MgSn3Cl8 (C222), 119Sn Mössbauer spectrum by r²SCAN+rVV10 → ⟨δ⟩ relative to CaSnO3 or SnO2 4.33 mm/s
BaCaSn3 (Cmcm), 119Sn Mössbauer spectrum by r2SCAN → ⟨δ⟩ relative to CaSnO3 or SnO2 2.21 mm/s
HfNbCu2Sn4 (P4mm), 119Sn Mössbauer spectrum by r2SCAN → ⟨δ⟩ relative to CaSnO3 or SnO2 1.77 mm/s